OsMg19S20 in #47 | r2SCAN+rVV10 | unit cell volume: 691.2 Å³ | number of formula units Z: 1 | volume per atom: 17.28 Å³